DFT results

compound & space group & system & method & remark & result \\
\hline
C10H21NO3 & P21 & - & r2SCAN+rVV10 & - & mean net atomic charge of C from Bader analysis 0.13 e; mean net atomic charge of H from Bader analysis 0.12 e; mean net atomic charge of O from Bader analysis -1.09 e; mean net atomic charge of N from Bader analysis -0.49 e \\
Mo (110) (Im$\bar{3}$m)/CsBr (110) (Pm$\bar{3}$m) & - & - & r2SCAN+rVV10 & - & minimum atom–atom distance between film and substrate 2.78 Å; interfacial dipole 2.60 eV \\
cubic ZrOS & - & - & r2SCAN & - & electronic dielectric constant 7.01; ionic dielectric constant 9.94; refractive index n 2.65; n$_{max}$ − n$_{min}$ 0.000; R (below E$_g$) 0.204; electronic polarizability α$_e$ 7.46 Å³ per formula unit \\
Na3FeF6 & P21/c & - & r2SCAN+U shifted to the HSE06 gap & - & threshold energy for direct absorption of 1 per micrometer 5.43 eV; theoretical absorption onset relative to the band gap 0.03 eV; threshold energy for direct absorption of 10 per micrometer 6.46 eV; 589 nm absorption coefficient due to k-conserving transitions 0.00 per μm; ideal PCE at 0.5 μm absorber thickness (direct transitions only) 0.0 % \\
La$_6$As$_3$P$_2$S & C2/m & - & r2SCAN+rVV10 & - & normalized first moment of the occupied As 4p projected density of states about E$_F$ -2.18 eV; 3p-projected electron count per P site in the occupied bands 3.9; normalized first moment of the occupied P 3p projected density of states about E$_F$ -2.29 eV; 3p-projected electron count per S site in the occupied bands 4.6; normalized first moment of the occupied S 3p projected density of states about E$_F$ -4.17 eV \\
ZnPt3O6 & Cmmm & - & r2SCAN & - & shortest Pt–O distance 1.97 Å; shortest Zn–O distance 2.17 Å \\
Ta3AlC2 & P63/mmc & +1.5% uniaxial strain along [1-100], other dimensions held & PET-OMAD-S (machine-learned potential) & without LO-TO splitting & highest phonon wavenumber at q = 0 (without LO–TO splitting) 648 1/cm \\
Tl$_2$RbAsF$_6$ & Fm$\bar{3}$m & - & PBEsol & - & 50th-percentile optical transition energy 7.413 eV; harmonic mean of the directional hole effective masses 1.431 m₀ \\